{"compound": "rhombohedral Zn2SSe", "space_group": "R3m, rhombohedral", "method": "AM05", "unit cell volume (hexagonal axes) [Å³]": 250.7, "number of atoms in the cell": 12, "volume per atom [Å³]": 20.89}
{"compound": "triclinic Ga6AsP3Sb2", "space_group": "P1, triclinic", "method": "PBEsol+D3", "unit cell volume [Å³]": 277.1, "number of atoms in the cell": 12, "volume per atom [Å³]": 23.09}
{"compound": "tetragonal ZrNiPdSi2", "space_group": "I-4m2, tetragonal", "method": "GGA-PBEsol", "unit cell volume [Å³]": 144.9, "number of atoms in the cell": 10, "volume per atom [Å³]": 14.49}
{"compound": "monoclinic NaMnBr4", "space_group": "C2/c, monoclinic", "method": "r²SCAN+U+rVV10", "unit cell volume [Å³]": 667.0, "number of formula units Z": 4, "volume per atom [Å³]": 27.79}
{"compound": "MgNiGe2", "space_group": "Cmcm", "method": "r²SCAN+rVV10", "unit cell volume (16 atoms) [Å³]": 260.1, "volume per atom [Å³]": 16.25}
{"compound": "orthorhombic Ca5Ga2As6", "space_group": "Pbam, orthorhombic", "method": "r²SCAN+rVV10", "unit cell volume (26 atoms) [Å³]": 612.8}
{"compound": "C40 vanadium disilicide", "space_group": "P6422, hexagonal", "method": "r²SCAN", "unit cell volume [Å³]": 112.4, "number of atoms in the cell": 9, "volume per atom [Å³]": 12.49}
{"compound": "Nb2Ir6Al3Si", "space_group": "I4mm", "method": "r²SCAN", "unit cell volume [Å³]": 338.5, "number of atoms in the cell": 24}